Simulation summary

Compound, Space group, Case, Functional, Result
BiB2O4(OH), P31, -, r2SCAN meta-GGA, electron mass (in the ab plane) 1.9 m_e; electron mass (along c) 0.92 m_e
ThRu, Cmcm, -, PBEsol+SOC, phonon energy below which half of the resistivity at 77 K lies 11 meV
KLaSiO4, Pnma, -, r2SCAN meta-GGA, energy above hull 0.0 meV/atom; cohesive energy 6.17 eV/atom; density 4.61 g/cm³
KCa2InI6, R3, -, DFT (PBEsol), lowest optical phonon at the zone centre (negative if imaginary) 30.27 cm⁻¹; mean electronic relative permittivity 4.051; long-wavelength refractive index (mean over directions) 2.013; birefringence (extraordinary less ordinary index) -0.038
Cs2TaOBr5, I4mm, at a pressure of 1.5 GPa, HSE06 hybrid DFT, change in volume -11.27 %
LaIrIn5, P4/mmm, -, DFT (PBEsol), resistivity at 300 K 14.2 μΩ cm
GeVO4, I41md, at 600 K, r²SCAN+U, lattice thermal conductivity (a) 8.0 W/(m K); lattice thermal conductivity (b) 8.0 W/(m K); lattice thermal conductivity (c) 10 W/(m K)
In6IrO12, R-3, -, r2SCAN meta-GGA, energy above hull 22 meV/atom; cohesive energy 4.52 eV/atom; density 7.66 g/cm³; formation energy with spin-orbit coupling -1.593 eV/atom
KPbMnBr5, C2/c, -, r²SCAN+U+rVV10, distance to the next valence band of its spin 0.20 eV
Y3Rh4, R-3, -, r2SCAN meta-GGA, volume 18.9 Å³ per atom
C18H32Cl2CoN12O4, P-1, -, r²SCAN+rVV10 shifted to the HSE06 gap, onset of direct absorption at 1 per μm 6.02 eV; calculated onset above band gap 1.42 eV; onset of direct absorption at 10 per μm 7.59 eV; direct absorption at 589 nm 0.00 per μm; efficiency of an ideal solar cell 0.5 μm thick by direct absorption 0.0 %
HfPdAgZn, F-43m, -, PET-OMAD-S (machine-learned potential), lowest optical phonon at the zone centre (negative if imaginary) 105.0 cm⁻¹